crystal  symmetry  functional  result
HgInUBr6  P-31c  r²SCAN+U  electron density of states mass 13 m_e; effective density of conduction states at 300 K 1.2e+21 per cm³; distance to the next conduction band of its spin 0.00 eV; hole mass 4.8 m_e; hole density of states mass 4.3 m_e; effective density of valence states at 300 K 2.2e+20 per cm³
thallium scandium fluoride (Tl₂ScF₅)  C2/c, No. 15  r²SCAN  electron density of states mass 0.97 m_e; effective density of conduction states at 300 K 2.4e+19 per cm³; distance to the next conduction band 0.36 eV; hole mass 2.3 m_e; hole density of states mass 5.0 m_e; effective density of valence states at 300 K 2.8e+20 per cm³
Sr2CdIrO6  P21/c  r²SCAN  electron density of states mass 6.5 m_e; effective density of conduction states at 300 K 4.1e+20 per cm³; distance to the next conduction band of its spin 0.01 eV; hole mass 3.1 m_e; hole density of states mass 3.1 m_e; effective density of valence states at 300 K 1.4e+20 per cm³
Cd₈Te₇Se  F-43m, No. 216  r²SCAN+rVV10  electron density of states mass 0.099 m_e; effective density of conduction states at 300 K 7.8e+17 per cm³; distance to the next conduction band 1.00 eV; hole mass 0.60 m_e; hole density of states mass 1.7 m_e; effective density of valence states at 300 K 5.7e+19 per cm³
Ti-Ir-Bi compound TiIrBi  F-43m, No. 216  r²SCAN  electron density of states mass 0.27 m_e; effective density of conduction states at 300 K 3.5e+18 per cm³; distance to the next conduction band 1.03 eV; hole mass 0.89 m_e; hole density of states mass 2.8 m_e; effective density of valence states at 300 K 1.1e+20 per cm³
BiAuS2  P1  r²SCAN+rVV10  electron density of states mass 0.82 m_e; effective density of conduction states at 300 K 1.9e+19 per cm³; distance to the next conduction band 0.39 eV; hole mass 0.79 m_e; hole density of states mass 1.9 m_e; effective density of valence states at 300 K 6.6e+19 per cm³
SrZnSb  C2/m  r²SCAN+rVV10  electron density of states mass 0.86 m_e; effective density of conduction states at 300 K 2e+19 per cm³; distance to the next conduction band 0.21 eV; hole mass 0.45 m_e; hole density of states mass 0.93 m_e; effective density of valence states at 300 K 2.2e+19 per cm³
TlCaI3  Cmcm  r²SCAN+rVV10  electron density of states mass 0.56 m_e; effective density of conduction states at 300 K 1.1e+19 per cm³; distance to the next conduction band 0.31 eV; hole mass 1.7 m_e; hole density of states mass 4.2 m_e; effective density of valence states at 300 K 2.2e+20 per cm³
KLiTiO3  Cmcm  r²SCAN  electron density of states mass 3.0 m_e; effective density of conduction states at 300 K 1.3e+20 per cm³; distance to the next conduction band 0.81 eV; hole mass 2.3 m_e; hole density of states mass 6.8 m_e; effective density of valence states at 300 K 4.5e+20 per cm³
Na₂BaCuV₂O₈  C2/c, No. 15  r²SCAN  electron density of states mass 21 m_e; effective density of conduction states at 300 K 2.4e+21 per cm³; distance to the next conduction band of its spin 0.00 eV; hole mass 32 m_e; hole density of states mass 18 m_e; effective density of valence states at 300 K 1.9e+21 per cm³
sodium promethium erbium telluride (Na₂PmErTe₄)  P2/m, No. 10  r²SCAN+rVV10  electron density of states mass 1.0 m_e; effective density of conduction states at 300 K 2.5e+19 per cm³; distance to the next conduction band 0.02 eV; hole mass 0.54 m_e; hole density of states mass 0.97 m_e; effective density of valence states at 300 K 2.4e+19 per cm³
strontium thulium uranium phosphide (Sr₃Tm₂UP₆)  C2/m, No. 12  r²SCAN+rVV10  electron density of states mass 8.5 m_e; effective density of conduction states at 300 K 6.2e+20 per cm³; distance to the next conduction band 0.15 eV; hole mass 1.4 m_e; hole density of states mass 3.5 m_e; effective density of valence states at 300 K 1.6e+20 per cm³